compound, space group, theory, cell volume V (Z = 2) [Å³]
TiMo2N3 (titanium molybdenum nitride), P63/mmc, PET-OMat-S (machine-learned potential), 119.5